Calculated properties

Task: estimate the r²SCAN result for CsPt4Te2 [Cmmm].
Answer: volume of the unit cell (Z = 2) 346.5 Å³

Q: What does PBEsol give for Ti5Cu3 [P4/mmm]?
A: The unit-cell volume is 116.8 Å³ and the number of formula units Z is 1.

Task: estimate the SevenNet-0+D3(BJ) (machine-learned potential) result for scheelite-type LuPO4.
Answer: volume of the unit cell 246.2 Å³ and number of formula units Z 4

Q: What does r²SCAN give for Cu3Ru [#47]?
A: The unit-cell volume is 48.54 Å³, the number of atoms in the cell is 4 and the volume per atom is 12.13 Å³.

Task: estimate the r²SCAN result for RhLiSe2 [#166].
Answer: unit cell volume (hexagonal axes, Z = 3) 219.8 Å³

Task: estimate the PBE result for B2 TaRu [Pm-3m].
Answer: cell volume (2 atoms) 31.99 Å³ and volume per atom 15.99 Å³

Task: estimate the PBEsol result for NiCuRu2 [#47].
Answer: cell volume 48.93 Å³ and number of formula units Z 1

Q: What does PBEsol give for VTaCdO6 [#8]?
A: The conventional cell volume (18 atoms) is 225.7 Å³ and the volume per atom is 12.54 Å³.

Task: estimate the PET-MAD-S 1.6 (machine-learned potential) result for Hg3BeS4 [#215].
Answer: unit cell volume (8 atoms) 180.4 Å³

Task: estimate the HSE06 result for Al2WTi3 [#123].
Answer: unit cell volume 96.03 Å³ and number of atoms in the cell 6

Q: What does HSE06 give for Hf3VCN2 [I4mm]?
A: The unit cell volume (Z = 2) is 177.5 Å³.

Q: What does WC give for AlKSeS [#5]?
A: The cell volume V (16 atoms) is 509.8 Å³ and the volume per atom is 31.86 Å³.